We ran r2SCAN-L on trigonal RuPt2 in P-3m1, trigonal and found that its conventional cell volume (3 atoms) is 45.15 Å³.